Computed values

* Cu3 P1 S1 Se3 in Cm, No. 8: r2SCAN meta-GGA (remark: signs depend on the cell's orientation) piezo constant e11 -0.10 C/m2, piezo constant e12 -0.02 C/m2, piezo constant e13 0.02 C/m2, piezo constant e15 -0.02 C/m2, piezo constant e24 0.12 C/m2, piezo constant e26 0.02 C/m2
* K2 O9 Si3 Ti1 in R3, No. 146: r2SCAN meta-GGA (remark: signs depend on the cell's orientation) piezo constant e11 -0.36 C/m2, piezo constant e14 -0.03 C/m2, piezo constant e15 0.25 C/m2, piezo constant e22 -0.10 C/m2, piezo constant e31 0.43 C/m2, piezo constant e33 -0.47 C/m2
* Ge1 Ni4 O8 Ti1 in F-43m, No. 216: r2SCAN+U and HSE06 (remark: signs depend on the cell's orientation) piezo constant e14 0.02 C/m2
* Ca1 S4 Sn3 in Pm, No. 6: r2SCAN+rVV10 and r2SCAN (remark: signs depend on the cell's orientation) piezo constant e11 -0.87 C/m2, piezo constant e12 0.07 C/m2, piezo constant e13 0.08 C/m2, piezo constant e15 -0.57 C/m2, piezo constant e24 -0.66 C/m2, piezo constant e26 -0.34 C/m2
* Cl1 O3 Rb1 in R3m, No. 160: r2SCAN meta-GGA (remark: signs depend on the cell's orientation) piezo constant e15 -0.11 C/m2, piezo constant e22 0.05 C/m2, piezo constant e31 -0.09 C/m2, piezo constant e33 -0.38 C/m2
* MgSnP2 in I-42d: r2SCAN meta-GGA (remark: signs depend on the cell's orientation) piezo constant e14 0.11 C/m2, piezo constant e36 0.12 C/m2
* Al2 Cr1 Cu1 S8 Ti2 in Cm, No. 8: r2SCAN+U and HSE06 (remark: signs depend on the cell's orientation) piezo constant e31 0.08 C/m2, piezo constant e32 0.12 C/m2, piezo constant e33 -0.02 C/m2, piezo constant e35 0.06 C/m2
* Sn2SeS3 in Cm: r2SCAN+rVV10 and r2SCAN (remark: signs depend on the cell's orientation) piezo constant e11 -0.03 C/m2, piezo constant e12 -0.03 C/m2, piezo constant e13 0.03 C/m2, piezo constant e15 -0.02 C/m2, piezo constant e24 0.04 C/m2, piezo constant e26 -0.06 C/m2
* orthorhombic BaSiO3: r2SCAN meta-GGA (remark: signs depend on the cell's orientation) piezo constant e14 0.04 C/m2, piezo constant e25 -0.02 C/m2, piezo constant e36 0.35 C/m2
* Al1 Cr1 La3 S7 in P21, No. 4: r2SCAN and PBEsol+U (remark: signs depend on the cell's orientation) piezo constant e14 0.11 C/m2, piezo constant e16 0.08 C/m2, piezo constant e21 0.47 C/m2, piezo constant e22 -1.04 C/m2, piezo constant e23 0.30 C/m2, piezo constant e25 -0.02 C/m2